At the r2SCAN+SOC level, As$_2$Se$_3$ (C2/m) (remark: The undoped crystal's own electrons and holes change the coefficient by 10 μV/K or more up to 10¹⁸ per cm³ at 600 K and up to 10¹⁹ at 900 K, and the second set's often at heavier doping and lower temperature too. Those values, of which some even have their sign reversed, hang on the gap, and on giving electrons and holes the same relaxation time. r2SCAN usually makes a gap too narrow. HSE06 gives these bands a gap of 1.03 eV) shows a undoped Seebeck coefficient with scattering by density of states (600 K) of -610 μV/K and a undoped Seebeck coefficient with scattering by density of states (900 K) of -408 μV/K.
According to r2SCAN+SOC, Ba4ZrN4 (P-1) (remark: The undoped crystal's own electrons and holes change the coefficient by 10 μV/K or more up to 10¹⁸ per cm³ at 900 K, and the second set's often at heavier doping and lower temperature too. Those values hang on the gap, and on giving electrons and holes the same relaxation time. r2SCAN usually makes a gap too narrow) has a undoped Seebeck coefficient with scattering by density of states (600 K) of -704 μV/K and a undoped Seebeck coefficient with scattering by density of states (900 K) of -562 μV/K.
According to r2SCAN+SOC, Cd$_4$TeSe$_3$ (R3m) (remark: The undoped crystal's own electrons and holes change the coefficient by 10 μV/K or more up to 10¹⁹ per cm³ at 600 K and up to 10¹⁹ at 900 K, and the second set's often at heavier doping and lower temperature too. Those values, of which some even have their sign reversed, hang on the gap, and on giving electrons and holes the same relaxation time. r2SCAN usually makes a gap too narrow. HSE06 gives these bands a gap of 0.63 eV) has a undoped Seebeck coefficient with scattering by density of states (300 K) of -450 μV/K, a undoped Seebeck coefficient with scattering by density of states (600 K) of -244 μV/K and a undoped Seebeck coefficient with scattering by density of states (900 K) of -180 μV/K.
At the r2SCAN+SOC level, Sr3SnSe4 (Pmm2) (remark: The undoped crystal's own electrons and holes change the coefficient by 10 μV/K or more up to 10¹⁸ per cm³ at 900 K, and the second set's often at heavier doping and lower temperature too. Those values hang on the gap, and on giving electrons and holes the same relaxation time. r2SCAN usually makes a gap too narrow. HSE06 gives these bands a gap of 0.98 eV) shows a undoped Seebeck coefficient with scattering by density of states (600 K) of -205 μV/K and a undoped Seebeck coefficient with scattering by density of states (900 K) of -178 μV/K.